DFT results

Task: estimate the HSE06 hybrid DFT result for O on N's site next to Si on N's site in β-Si3N4 (P63/m) (remark: the host may rearrange around O_N(0)).
Answer: E_b (positive = bound) for (O_N-Si_N)¹⁻ formed from O_N⁰ + Si_N¹⁻ 0.93 eV

Q: What does HSE06 hybrid DFT give for Al on Hf's site next to Sr on Hf's site in monoclinic HfO2 (P21/c) (remark: the host may rearrange around Al_Hf–Sr_Hf(0); the host may rearrange around Sr_Hf(0))?
A: The E_b (positive = bound) for neutral pair from neutral constituents is 1.59 eV.

Task: estimate the HSE06 hybrid DFT result for the Hf_Al–Si_Al pair in sapphire (Al2O3).
Answer: E_b (positive = bound) for (Hf_Al-Si_Al)²⁺ formed from Hf_Al¹⁺ + Si_Al¹⁺ -0.36 eV, E_b (positive = bound) for (Hf_Al-Si_Al)⁰ formed from Hf_Al¹⁺ + Si_Al¹⁻ 2.80 eV and E_b (positive = bound) for (Hf_Al-Si_Al)²⁻ formed from Hf_Al¹⁻ + Si_Al¹⁻ 2.25 eV

Q: What does HSE06 hybrid DFT give for the C_O–Sr_Zr pair in monoclinic ZrO2 (#14) (remark: the host may rearrange around Sr_Zr(0))?
A: The E_b (positive = bound) for neutral pair from neutral constituents is 4.75 eV.

Q: What does HSE06 hybrid DFT give for B on Si's site next to O on C's site in 3C-SiC (F-43m)?
A: The E_b (positive = bound) for E_F at the VBM is 2.08 eV, the E_b (positive = bound) for E_F at midgap is 2.48 eV, the E_b (positive = bound) for E_F at the CBM is 2.12 eV and the E_b (positive = bound) for neutral pair from neutral constituents is 3.95 eV.

Q: What does HSE06 hybrid DFT give for C on As's site next to Si on Ga's site in zinc-blende GaAs (F-43m)?
A: The E_b (positive = bound) for E_F at the VBM is 0.46 eV, the E_b (positive = bound) for E_F at midgap is 0.46 eV, the E_b (positive = bound) for E_F at the CBM is 0.46 eV and the E_b (positive = bound) for neutral pair from neutral constituents is 1.81 eV.

Q: What does r2SCAN meta-GGA give for Si on Hf's site next to a vacancy of O in HfZrO4 (Pc) (an ordered alloy)?
A: The E_b (positive = bound) for (Si_Hf-V_O)²⁺ formed from Si_Hf⁰ + V_O²⁺ is 1.41 eV, the E_b (positive = bound) for (Si_Hf-V_O)⁰ formed from Si_Hf⁰ + V_O⁰ is 0.68 eV and the E_b (positive = bound) for (Si_Hf-V_O)¹⁻ formed from Si_Hf¹⁻ + V_O⁰ is 0.83 eV.

Task: estimate the HSE06 hybrid DFT result for F on O's site next to a vacancy of Si in α-quartz SiO2 (P3221) (remark: the host may rearrange around F_O(0)).
Answer: E_b (positive = bound) for neutral pair from neutral constituents 5.82 eV